MgZn2O3 (space group Imm2), electrons by HSE06 with spin–orbit coupling => thermopower at 900 K for a doping level of 1e+18 cm⁻³ -482 μV/K, thermopower at 900 K for a doping level of 1e+19 cm⁻³ -286 μV/K, thermopower at 900 K for a doping level of 1e+20 cm⁻³ -117 μV/K
YSeCl (space group Pmmn) by vdW-DF (remark: doubtful) => m_e* 0.73 m_0